Calculated properties

crystal, space group, system, method, remark, ΔM_tot per vacancy [Bohr magnetons]
Pd3Bi2Te2, No. 12, neutral Bi vacancy (V_{Bi}), DFT-r2SCAN, -, 0.00
TiCoPtGa, No. 216, neutral Ga vacancy (V_{Ga}), DFT-r2SCAN, -, -2.91
B2 MgRh, -, neutral Rh vacancy (V_{Rh}), DFT-r2SCAN, -, 0.00
Pb2GaTaO6, No. 146, neutral O vacancy (V_{O}), DFT-r2SCAN, -, 0.00
Ga2Si2O7, No. 12, neutral O vacancy (V_{O}), DFT-r2SCAN, -, 0.00
MgSnN2, Pna21, neutral N vacancy, DFT-r2SCAN, unsure, 0.00
BiGaO4, No. 65, neutral Bi vacancy (V_{Bi}), DFT-r2SCAN, -, 5.06
TaFePt2, I4/mmm, neutral Fe vacancy, DFT-r2SCAN, -, -2.59
RbBiS2, No. 166, neutral Bi vacancy (V_{Bi}), r2SCAN+rVV10, -, 1
Ba2GeTe4, No. 11, neutral Te vacancy (V_{Te}), r2SCAN+rVV10, -, 0.00
orpiment (As2S3), P21/c, neutral As vacancy, r2SCAN+rVV10, -, 1
SrIn2P2, No. 194, neutral In vacancy (V_{In}), r2SCAN+rVV10, -, 0.00
BaTa4O6, P4/mmm, neutral O vacancy, DFT-r2SCAN, -, 0.00
CuAlTeSe, No. 24, neutral Te vacancy (V_{Te}), r2SCAN+rVV10, -, 0.00
Cd2Zn2PSe2Br, No. 17, neutral Cd vacancy (V_{Cd}), r2SCANh, -, 0.00
KLiMgSe2, I-4m2, neutral Se vacancy, DFT-HSE06, -, 0.00